{"compound": "CsNaGa2Sb8", "space_group": "No. 31", "method": "r2SCAN+rVV10", "density [g/cm³]": 5.32, "energy above competing phases [meV/atom]": 18, "cohesive energy [eV/atom]": 2.79}
{"compound": "CaMg2NP", "space_group": "P4/mmm", "method": "PET-OMAD-S (machine-learned potential)", "remark": "without LO-TO splitting", "top optical phonon [cm-1]": 563}
{"compound": "BiRhO3", "space_group": "No. 63", "method": "G₀W₀@r2SCAN, before the exciton", "calculated band gap by G0W0, before the exciton [eV]": 1.59}
{"compound": "C16H12Cl2HgN4O2", "space_group": "No. 2", "method": "r2SCAN+rVV10", "elastic constant (C45) [GPa]": -3.2, "elastic constant (C46) [GPa]": -3.0, "elastic constant (C56) [GPa]": 1.6}
{"compound": "Sr2VO4F", "space_group": "I41/amd", "method": "DFT (r2SCAN)", "calculated least direct gap [eV]": 4.10}
{"compound": "Sc4AuZn3", "space_group": "No. 123", "method": "DFT (r2SCAN)", "remark": "metallic, and in good metals electrons carry most of the heat", "bulk over shear modulus": 1.75, "longitudinal sound speed [km/s]": 4.99, "transverse sound speed [km/s]": 2.84, "mean sound speed [km/s]": 3.16, "Debye temperature [K]": 355, "minimum lattice thermal conductivity [W/(m K)]": 0.85}
{"compound": "amorphous Ti₀.₆₃Si₀.₂₄La₀.₁₃O₁.₉₄", "method": "r2SCAN+rVV10", "remark": "a learned potential made the glass; this method failed its lab check; its conductivities tend to be low", "Allen-Feldman thermal conductivity (600 K) [W/(m K)]": 1.10}
{"compound": "AgAlSeS", "space_group": "No. 9", "system": "S vacancy, in the growth environment that most promotes this defect", "method": "r2SCAN with HSE06 band edges", "formation energy with Fermi level at valence band top (charge +2) [eV]": 0.42, "formation energy with Fermi level at valence band top (charge 0) [eV]": 2.00, "formation energy with Fermi level at valence band top (charge -1) [eV]": 4.32, "formation energy with Fermi level at valence band top (charge -2) [eV]": 7.17}
{"compound": "CaAg", "space_group": "No. 63", "method": "DFT (r2SCAN)", "bulk modulus [GPa]": 38}
{"compound": "Ba4NiSbO8", "space_group": "Cmmm", "system": "at 300 K", "method": "r2SCAN+U", "frequency below which heat is carried (50%) [cm-1]": 52, "frequency below which heat is carried (90%) [cm-1]": 179}
{"compound": "MgSiP2", "space_group": "No. 8", "method": "RPA@r2SCAN", "energy of formation [eV/atom]": -0.47}
{"compound": "Ni(NO3)2", "space_group": "Pa-3", "system": "temperature: 300", "method": "Boltzmann equation in the hybrid HSE06", "mean width of the phonons, as a share of their frequency, at 300 K by the Boltzmann equation in HSE06 [%]": 4.40, "share of the lattice thermal conductivity that is tunnelling between modes at 300 K by the Boltzmann equation in HSE06 [%]": 23.00}